First-principles data

| formula | space group | functional | result |
|---|---|---|---|
| Zn$_2$Ba$_2$As$_2$O | #12 | r²SCAN | mean phonon frequency (Ba) 86 cm-1; mean phonon frequency (Zn) 144 cm-1; mean phonon frequency (As) 145 cm-1; mean phonon frequency (O) 276 cm-1 |
| Lu$_2$CoS$_2$O$_{14}$Te$_2$ | #2 | r²SCAN+U | mean phonon frequency (Lu) 128 cm-1; mean phonon frequency (Co) 214 cm-1; mean phonon frequency (Te) 186 cm-1; mean phonon frequency (S) 691 cm-1; mean phonon frequency (O) 480 cm-1 |
| Cu$_8$O$_7$ | #8 | r²SCAN | mean phonon frequency 312 cm-1; Debye temperature of the mean phonon frequency 599 K; widest phonon gap 9 cm-1; zero point energy 58.1 meV/atom; isochoric specific heat at 298 K 0.484 J/(g K) |
| Gd$_2$Cl$_3$ | #12 | r²SCAN+rVV10 | mean phonon frequency 148 cm-1; Debye temperature of the mean phonon frequency 285 K; widest phonon gap 15 cm-1; zero point energy 27.6 meV/atom; isochoric specific heat at 298 K 0.282 J/(g K) |